Calculated properties

We ran r2SCAN meta-GGA on Ce₂CoTiS₅ [No. 36] and found that its effective mass of electrons along the crystallographic a axis is 2.2 m_0, its electron mass parallel to the c-axis is 4.9 m_0 and its electron m* (∥ b) is 14 m_0.
We ran r2SCAN+rVV10 on C₆H₈N₆O₄ [No. 2] and found that its electron effective mass along a direction 22° from [101̄] is 2.8 m_0 and its electron effective mass along a direction 7° from [101] is 5.9 m_0.
When C₄H₄CdCl₂N₆ [No. 15] is calculated with r2SCAN+rVV10, the electron m* (∥ b) is 4.4 m_0, the electron effective mass along a direction 11° from [101] is 5.9 m_0 and the electron effective mass along a direction 14° from [101̄] is 16 m_0.
When AgSbSiO₅ [No. 52] is calculated with r2SCAN meta-GGA, the electron mass parallel to the c-axis is 0.37 m_0, the effective mass of electrons along the crystallographic a axis is 0.39 m_0 and the electron m* (∥ b) is 0.43 m_0.
We ran r2SCAN+rVV10 on C₁₃H₁₃F₃O₂ [No. 2] and found that its electron effective mass in a direction tilted 19 degrees from the a axis is 14 m_0 and its electron effective mass along a direction 4° from [11̄0] is 39 m_0.
We ran r2SCAN+rVV10 on (NO₂)IrF₆ [No. 65] and found that its electron m* (∥ b) is 14 m_0.
When C₂₂H₂₈MnN₄O₆ [No. 2] is calculated with r2SCAN+rVV10, the effective mass of electrons along the crystallographic a axis is 0.99 m_0 and the conduction-band effective mass 7° off the ac-plane normal is 38 m_0.
We ran r2SCAN+U on CdFe₃(CO₃)₄ [No. 1] and found that its electron effective mass along a direction 12° from [111̄] is 0.68 m_0, its electron effective mass along a direction 6° from [11̄0] is 0.71 m_0 and its electron effective mass along a direction 3° from [111] is 2.1 m_0.
We ran r2SCAN+rVV10 on C₈H₄Cl₂N₂ [No. 15] and found that its electron effective mass m_e* at 9° from the (001) normal is 2.8 m_0, its electron effective mass in a direction tilted 9 degrees from the a axis is 3.2 m_0 and its electron m* (∥ b) is 40 m_0.
We ran r2SCAN+U on FrEuMo₂O₈ [No. 164] and found that its electron eff. mass (ab plane) is 6.7 m_0.
We ran r2SCAN meta-GGA on HgRuF6 [P-1] and found that its electron eff. mass (21° off the (100) normal) is 2.0 m_0, its electron effective mass along a direction 22° from [011̄] is 2.2 m_0 and its electron effective mass along a direction 11° from [011] is 4.3 m_0.
We ran r2SCAN+rVV10 on Cs₂PbCd₂Te₄ [No. 12] and found that its electron effective mass in a direction tilted 3 degrees from the a axis is 0.26 m_0, its electron m* (∥ b) is 0.37 m_0 and its electron effective mass m_e* at 3° from the (001) normal is 12 m_0.
When C₈H₈HgN₄S₂ [No. 43] is calculated with r2SCAN+rVV10, the effective mass of electrons along the crystallographic a axis is 0.84 m_0, the electron mass parallel to the c-axis is 15 m_0 and the electron m* (∥ b) is 16 m_0.
When C₂₆H₂₄MnN₆O₂S₂ [No. 2] is calculated with r2SCAN+rVV10, the electron effective mass along a direction 5° from [11̄0] is 2.5 m_0 and the electron effective mass along a direction 19° from [110] is 8.5 m_0.
We ran r2SCAN+U on Ni2MnTi3(PO4)6 [R3] and found that its electron mass parallel to the c-axis is 19 m_0.
When GdSbO₂Br₂ [No. 99] is calculated with r2SCAN+rVV10, the electron eff. mass (ab plane) is 0.26 m_0 and the electron mass parallel to the c-axis is 0.48 m_0.
When SrCaNp₂O₈ [No. 13] is calculated with r2SCAN meta-GGA, the electron mass parallel to the c-axis is 4.6 m_0 and the electron m* (∥ b) is 10 m_0.
We ran r2SCAN+rVV10 on silver gallium diselenide [No. 115] and found that its electron eff. mass (ab plane) is 0.071 m_0 and its electron mass parallel to the c-axis is 0.14 m_0.
We ran r2SCAN meta-GGA on Fe₂As₃P [No. 6] and found that its electron eff. mass (3° off the (100) normal) is 1.0 m_0, its electron m* (∥ b) is 1.1 m_0 and its effective electron mass at 3° to the c direction is 2.9 m_0.
When Na₂LaHoTe₄ [No. 10] is calculated with r2SCAN+rVV10, the electron effective mass in a direction tilted 5 degrees from the a axis is 0.46 m_0, the electron m* (∥ b) is 0.47 m_0 and the electron effective mass m_e* at 5° from the (001) normal is 0.70 m_0.
We ran r2SCAN+rVV10 on AgHIBr [No. 160] and found that its electron eff. mass (ab plane) is 0.36 m_0 and its electron mass parallel to the c-axis is 0.24 m_0.
When BaCuAmO₂(BO₃) [No. 100] is calculated with r2SCAN meta-GGA, the electron eff. mass (ab plane) is 1.1 m_0.
We ran r2SCAN meta-GGA on BaAg2HfF8 [P2/m] and found that its electron effective mass in a direction tilted 7 degrees from the a axis is 0.65 m_0 and its effective electron mass m*_e (⊥ to that direction) is 0.58 m_0.
When Na₃USn₂Te₆ [No. 12] is calculated with r2SCAN+rVV10, the effective mass of electrons along the crystallographic a axis is 2.8 m_0, the electron m* (∥ b) is 2.9 m_0 and the electron effective mass perpendicular to the ab plane is 39 m_0.
We ran r2SCAN+rVV10 on C₁₀H₁₄B₂CdCl₄N₂O₄ [No. 2] and found that its electron effective mass in a direction tilted 2 degrees from the a axis is 15 m_0.
When dietzeite (Ca₂CrO₄(IO₃)₂·H₂O) is calculated with r2SCAN meta-GGA, the electron m* (∥ b) is 24 m_0.
When CsHgInF6 [Imma] is calculated with r2SCAN meta-GGA, the effective mass of electrons along the crystallographic a axis is 0.55 m_0, the electron mass parallel to the c-axis is 0.68 m_0 and the electron m* (∥ b) is 0.68 m_0.
When CdGaSbSe [R3m] is calculated with r2SCAN+rVV10, the electron eff. mass (ab plane) is 0.070 m_0 and the electron mass parallel to the c-axis is 0.073 m_0.
We ran r2SCAN+U on InU₃O₁₀ [No. 2] and found that its electron mass parallel to the c-axis is 22 m_0.
When Ag3(PF6)Br2 [C2/m] is calculated with r2SCAN meta-GGA, the electron effective mass m_e* at 22° from the (001) normal is 0.40 m_0, the electron m* (∥ b) is 0.49 m_0 and the electron effective mass along a direction 4° from [101̄] is 0.57 m_0.
When LaCuOS [P4/nmm] is calculated with r2SCAN meta-GGA, the electron eff. mass (ab plane) is 0.46 m_0 and the electron mass parallel to the c-axis is 4.1 m_0.
We ran r2SCAN+U on LiSrMoF₆ [No. 149] and found that its electron eff. mass (ab plane) is 0.60 m_0 and its electron mass parallel to the c-axis is 0.59 m_0.